When FeCuZn6 (#123) is calculated with LDA (VWN) (remark: not the ground state), the calculated bandgap is 0.00 eV. We ran r2SCAN+rVV10 on KCeCuTe3 (#63) and found that its nearest-neighbour bond length d(Cu–Te) is 2.61 Å, its nearest-neighbour bond length d(Ce–Te) is 3.05 Å and its nearest-neighbour bond length d(K–Te) is 3.49 Å. When amorphous B0.6Sc0.4O1.5 on GaN is calculated with r2SCAN with hybrid band edges (remark: a learned potential made the glass; this method failed a lab check: barrier for electrons), the conduction band offset (CBO, B0.6Sc0.4O1.5 relative to GaN) is 3.169 eV. When La3IrPd2Sn3 (#189) is calculated with r2SCAN meta-GGA, the nearest-neighbour bond length d(Ir–Sn) is 2.81 Å, the nearest-neighbour bond length d(Pd–Sn) is 2.96 Å and the nearest-neighbour bond length d(La–Pd) is 3.12 Å. When wurtz-stannite Cu2CdSiS4 (under an applied pressure of 7.5 GPa) is calculated with r2SCAN meta-GGA (remark: without LO-TO splitting), the highest Γ-point phonon frequency is 565 cm⁻¹. When GaCl2 (Pnna) is measured, the formation enthalpy is -168.2 kcal/mol for Ga2Cl4. We ran r2SCAN+rVV10 on GaCl2 (#52) and found that its E_f is -1.23 eV atom⁻¹. When Sc3MgO (#221) is calculated with r2SCAN meta-GGA, the nearest-neighbour bond length d(Sc–O) is 2.24 Å and the nearest-neighbour bond length d(Sc–Mg) is 3.17 Å. When p-type carriers in SrCaZr2O6 (#65) is calculated with r2SCAN with spin–orbit coupling, the thermopower at 300 K for a doping level of 1e+18 cm⁻³ is 643 uV/K, the thermopower at 300 K for a doping level of 1e+19 cm⁻³ is 446 uV/K, the thermopower at 300 K for a doping level of 1e+20 cm⁻³ is 259 uV/K and the thermopower at 300 K for a doping level of 1e+21 cm⁻³ is 123 uV/K.